First-principles data

DFT-r2SCAN predicts that antiperovskite Mn3NiN (Pm-3m) has a calculated band gap of 0.00 eV.